DFT results

rhombohedral Hf₃Pd₂Al₇ (R3̄m) by r²SCAN => Hf 5d PDOS at E_F (states/eV/Hf atom) 0.63, Pd 4d PDOS at E_F (states/eV/Pd atom) 0.086, Al 3p PDOS at E_F (states/eV/Al atom) 0.11
hexagonal Ca₆Sn₂P (P6̄2m) by r²SCAN => Ca 3d PDOS at E_F (states/eV/Ca atom) 0.38, Sn 5s PDOS at E_F (states/eV/Sn atom) 0.002, Sn 5p PDOS at E_F (states/eV/Sn atom) 0.22, P 3p PDOS at E_F (states/eV/P atom) 0.041
orthorhombic PdPtZn (Cmcm) by r²SCAN => Pd 4d PDOS at E_F (states/eV/Pd atom) 0.41, Pt 5d PDOS at E_F (states/eV/Pt atom) 0.45, Zn 3d PDOS at E_F (states/eV/Zn atom) 0.010
Fe5Zn3 (Cmmm) by r²SCAN => Fe 3d PDOS at E_F (states/eV/Fe atom) 0.57, Zn 3d PDOS at E_F (states/eV/Zn atom) 0.011
monoclinic SrCa₃Ni₂ (C2/m) by r²SCAN+rVV10 => Sr 4d PDOS at E_F (states/eV/Sr atom) 0.51, Ca 3d PDOS at E_F (states/eV/Ca atom) 0.37, Ni 3d PDOS at E_F (states/eV/Ni atom) 0.57
hexagonal Sc₄GeSiC₂ (P6̄m2) by r²SCAN => Sc 3d PDOS at E_F (states/eV/Sc atom) 0.15, Ge 4s PDOS at E_F (states/eV/Ge atom) 0.023, Ge 4p PDOS at E_F (states/eV/Ge atom) 0.31, Si 3p PDOS at E_F (states/eV/Si atom) 0.32, C 2p PDOS at E_F (states/eV/C atom) 0.013
rhombohedral ZrV₂Fe₉ (R3̄m) by r²SCAN => Zr 4d PDOS at E_F (states/eV/Zr atom) 0.40, V 3d PDOS at E_F (states/eV/V atom) 0.78, Fe 3d PDOS at E_F (states/eV/Fe atom) 0.33
cubic NiRh₂Te₄ (Fd3̄m) by r²SCAN => Ni 3d PDOS at E_F (states/eV/Ni atom) 0.44, Rh 4d PDOS at E_F (states/eV/Rh atom) 0.24, Te 5s PDOS at E_F (states/eV/Te atom) 0.007, Te 5p PDOS at E_F (states/eV/Te atom) 0.34
hexagonal ScZn₅ (P6/mmm) by r²SCAN => Sc 3d PDOS at E_F (states/eV/Sc atom) 1.07, Zn 3d PDOS at E_F (states/eV/Zn atom) 0.008
orthorhombic Ag₂In (Cmcm) by r²SCAN => Ag 4d PDOS at E_F (states/eV/Ag atom) 0.047, In 5s PDOS at E_F (states/eV/In atom) 0.11, In 5p PDOS at E_F (states/eV/In atom) 0.40
tetragonal Hf₂TaAu (P4/mmm) by r²SCAN => Hf 5d PDOS at E_F (states/eV/Hf atom) 0.71, Ta 5d PDOS at E_F (states/eV/Ta atom) 1.04, Au 5d PDOS at E_F (states/eV/Au atom) 0.10
ZrZnSi (P-6m2) by r²SCAN => Zr 4d PDOS at E_F (states/eV/Zr atom) 0.30, Zn 3d PDOS at E_F (states/eV/Zn atom) 0.007, Si 3p PDOS at E_F (states/eV/Si atom) 0.039
hexagonal TiTaCAs (P6₃mc) by r²SCAN => Ti 3d PDOS at E_F (states/eV/Ti atom) 0.38, Ta 5d PDOS at E_F (states/eV/Ta atom) 0.31, C 2p PDOS at E_F (states/eV/C atom) 0.032, As 4s PDOS at E_F (states/eV/As atom) 0.008, As 4p PDOS at E_F (states/eV/As atom) 0.050
La8RuIrPd2 (P2/m) by r²SCAN => La 5d PDOS at E_F (states/eV/La atom) 0.92, La 4f PDOS at E_F (states/eV/La atom) 0.084, Ru 4d PDOS at E_F (states/eV/Ru atom) 0.16, Ir 5d PDOS at E_F (states/eV/Ir atom) 0.11, Pd 4d PDOS at E_F (states/eV/Pd atom) 0.095
RhPd4Pt4 (I4/mmm) by r²SCAN => Rh 4d PDOS at E_F (states/eV/Rh atom) 1.96, Pd 4d PDOS at E_F (states/eV/Pd atom) 0.89, Pt 5d PDOS at E_F (states/eV/Pt atom) 1.14
monoclinic ZrNbNiSi₂ (C2/m) by r²SCAN => Zr 4d PDOS at E_F (states/eV/Zr atom) 0.66, Nb 4d PDOS at E_F (states/eV/Nb atom) 0.86, Ni 3d PDOS at E_F (states/eV/Ni atom) 0.51, Si 3p PDOS at E_F (states/eV/Si atom) 0.12
tetragonal NaPu₂F₆ (I4/mmm) by r²SCAN+U => Pu 6d PDOS at E_F (states/eV/Pu atom) 0.041, Pu 5f PDOS at E_F (states/eV/Pu atom) 2.73, F 2p PDOS at E_F (states/eV/F atom) 0.017
monoclinic SrRhBi (P2₁/m) by r²SCAN+rVV10 => Sr 4d PDOS at E_F (states/eV/Sr atom) 0.19, Rh 4d PDOS at E_F (states/eV/Rh atom) 0.59, Bi 6s PDOS at E_F (states/eV/Bi atom) 0.003, Bi 6p PDOS at E_F (states/eV/Bi atom) 0.41
tetragonal LaFe₄Al₈ (I4/mmm) by r²SCAN => La 5d PDOS at E_F (states/eV/La atom) 0.38, La 4f PDOS at E_F (states/eV/La atom) 0.087, Fe 3d PDOS at E_F (states/eV/Fe atom) 0.87, Al 3p PDOS at E_F (states/eV/Al atom) 0.22
monoclinic Ba₆RhTe₂I₃ (C2/m) by r²SCAN+rVV10 => Ba 5d PDOS at E_F (states/eV/Ba atom) 1.05, Rh 4d PDOS at E_F (states/eV/Rh atom) 0.33, Te 5s PDOS at E_F (states/eV/Te atom) 0.005, Te 5p PDOS at E_F (states/eV/Te atom) 0.039, I 5p PDOS at E_F (states/eV/I atom) 0.043
orthorhombic Rh₄ZnAl₃ (Pmmm) by r²SCAN => Rh 4d PDOS at E_F (states/eV/Rh atom) 0.25, Zn 3d PDOS at E_F (states/eV/Zn atom) 0.012, Al 3p PDOS at E_F (states/eV/Al atom) 0.093
tetragonal Pd₉Pt₂Bi (P4/mmm) by r²SCAN => Pd 4d PDOS at E_F (states/eV/Pd atom) 0.92, Pt 5d PDOS at E_F (states/eV/Pt atom) 1.41, Bi 6s PDOS at E_F (states/eV/Bi atom) 0.093, Bi 6p PDOS at E_F (states/eV/Bi atom) 0.30
tetragonal Mg₃Pt₁₂Sn (P4/mmm) by r²SCAN => Pt 5d PDOS at E_F (states/eV/Pt atom) 0.87, Sn 5s PDOS at E_F (states/eV/Sn atom) 0.047, Sn 5p PDOS at E_F (states/eV/Sn atom) 0.12
cubic Sc₂CoRu (Fm3̄m) by r²SCAN => Sc 3d PDOS at E_F (states/eV/Sc atom) 0.54, Co 3d PDOS at E_F (states/eV/Co atom) 0.61, Ru 4d PDOS at E_F (states/eV/Ru atom) 0.30